{"formula": "AlTe2", "sg": "C2/m, No. 12", "xc": "optB88-vdW", "volume of the conventional unit cell (Z = 4) [Å³]": 388.6, "volume per atom [Å³]": 32.38}
{"formula": "NbMoCN", "sg": "P3m1, No. 156", "xc": "PBE", "conventional cell volume (Z = 1) [Å³]": 42.73}
{"formula": "VMn2Al", "sg": "I4/mmm, No. 139", "xc": "r2SCAN", "remark": "doubtful", "unit cell volume [Å³]": 111.0, "number of formula units Z": 2}
{"formula": "Nb2VN3", "sg": "R32, No. 155", "xc": "PBEsol", "volume of the conventional unit cell (hexagonal axes) [Å³]": 179.1, "number of atoms in the cell": 18}